formula	space group	functional	result
La4GeSbSe2	P2/m	r2SCAN+rVV10	mean net atomic charge of La from Bader analysis 1.59 e; mean net atomic charge of Ge from Bader analysis -1.88 e; mean net atomic charge of Sb from Bader analysis -1.64 e; mean net atomic charge of Se from Bader analysis -1.42 e
RuCoMn6	Cmmm	r2SCAN	mean net atomic charge of Mn from Bader analysis 0.27 e; mean net atomic charge of Co from Bader analysis -0.53 e; mean net atomic charge of Ru from Bader analysis -1.07 e
Mo5Ta3	P2/m	r2SCAN	mean net atomic charge of Ta from Bader analysis 0.56 e; mean net atomic charge of Mo from Bader analysis -0.34 e
RhSiTe	P2_1/c	r2SCAN	mean net atomic charge of Rh from Bader analysis -0.70 e; mean net atomic charge of Si from Bader analysis 0.81 e; mean net atomic charge of Te from Bader analysis -0.11 e
SnIrLa4	C2/c	r2SCAN	mean net atomic charge of La from Bader analysis 1.02 e; mean net atomic charge of Ir from Bader analysis -2.34 e; mean net atomic charge of Sn from Bader analysis -1.76 e
Pt7SrBa2B2	R-3m	r2SCAN	mean net atomic charge of Ba from Bader analysis 1.23 e; mean net atomic charge of Sr from Bader analysis 1.42 e; mean net atomic charge of Pt from Bader analysis -0.65 e; mean net atomic charge of B from Bader analysis 0.33 e
Pt2Pd5Ni2	C2/m	r2SCAN	mean net atomic charge of Ni from Bader analysis 0.45 e; mean net atomic charge of Pd from Bader analysis -0.05 e; mean net atomic charge of Pt from Bader analysis -0.33 e
ordered AgTa0.5Nb0.5O3	P2_12_12	r2SCAN	mean net atomic charge of Ag from Bader analysis 0.72 e; mean net atomic charge of Ta from Bader analysis 3.03 e; mean net atomic charge of Nb from Bader analysis 2.90 e; mean net atomic charge of O from Bader analysis -1.23 e
InPdBa4	C2/c	r2SCAN	mean net atomic charge of Ba from Bader analysis 0.90 e; mean net atomic charge of Pd from Bader analysis -1.51 e; mean net atomic charge of In from Bader analysis -2.11 e
ordered Zr0.5Ti0.5Pd	P2_1/m	r2SCAN	mean net atomic charge of Zr from Bader analysis 1.50 e; mean net atomic charge of Ti from Bader analysis 1.23 e; mean net atomic charge of Pd from Bader analysis -1.36 e
Pt6Sc5Ca	Cmmm	r2SCAN	mean net atomic charge of Ca from Bader analysis 1.34 e; mean net atomic charge of Sc from Bader analysis 1.68 e; mean net atomic charge of Pt from Bader analysis -1.62 e
Cu2TlTe2	I4/mmm	r2SCAN	mean net atomic charge of Tl from Bader analysis 0.50 e; mean net atomic charge of Cu from Bader analysis 0.23 e; mean net atomic charge of Te from Bader analysis -0.48 e
SnRhCrO6	P4_2nm	r2SCAN+U	mean net atomic charge of Cr from Bader analysis 2.05 e; mean net atomic charge of Rh from Bader analysis 1.77 e; mean net atomic charge of Sn from Bader analysis 2.60 e; mean net atomic charge of O from Bader analysis -1.07 e
molybdenum(VI) dichloride dioxide	Pmm2	r2SCAN+rVV10	mean net atomic charge of Mo from Bader analysis 2.67 e; mean net atomic charge of O from Bader analysis -0.93 e; mean net atomic charge of Cl from Bader analysis -0.41 e
Pt5Nb4Mg	P4/mmm	r2SCAN	mean net atomic charge of Mg from Bader analysis 1.60 e; mean net atomic charge of Nb from Bader analysis 1.15 e; mean net atomic charge of Pt from Bader analysis -1.24 e
AuInS2	Pccm	r2SCAN+rVV10	mean net atomic charge of Au from Bader analysis 0.13 e; mean net atomic charge of In from Bader analysis 1.33 e; mean net atomic charge of S from Bader analysis -0.73 e
Rb6BrCl5	C2/m	r2SCAN+rVV10	mean net atomic charge of Rb from Bader analysis 0.85 e; mean net atomic charge of Br from Bader analysis -0.83 e; mean net atomic charge of Cl from Bader analysis -0.85 e
HfAg2	I4/mmm	r2SCAN	mean net atomic charge of Hf from Bader analysis 1.51 e; mean net atomic charge of Ag from Bader analysis -0.76 e
Al12Co7	P-1	r2SCAN	mean net atomic charge of Co from Bader analysis -2.87 e; mean net atomic charge of Al from Bader analysis 1.67 e
Bi6MgO15P2	C2	r2SCAN	mean net atomic charge of Bi from Bader analysis 1.98 e; mean net atomic charge of Mg from Bader analysis 1.77 e; mean net atomic charge of P from Bader analysis 3.85 e; mean net atomic charge of O from Bader analysis -1.42 e
CaAu5Zn2	Immm	r2SCAN	mean net atomic charge of Ca from Bader analysis 1.50 e; mean net atomic charge of Au from Bader analysis -0.49 e; mean net atomic charge of Zn from Bader analysis 0.48 e
Ag2RbAsO4	I-42m	r2SCAN	mean net atomic charge of Rb from Bader analysis 0.85 e; mean net atomic charge of Ag from Bader analysis 0.64 e; mean net atomic charge of As from Bader analysis 2.75 e; mean net atomic charge of O from Bader analysis -1.22 e
V2CrAlO6	R3	r2SCAN+U	mean net atomic charge of Al from Bader analysis 2.59 e; mean net atomic charge of Cr from Bader analysis 1.86 e; mean net atomic charge of V from Bader analysis 1.96 e; mean net atomic charge of O from Bader analysis -1.39 e
Zr2Ru5ZnSi2	P4/mbm	r2SCAN	mean net atomic charge of Zr from Bader analysis 1.72 e; mean net atomic charge of Ru from Bader analysis -1.00 e; mean net atomic charge of Zn from Bader analysis 0.21 e; mean net atomic charge of Si from Bader analysis 0.68 e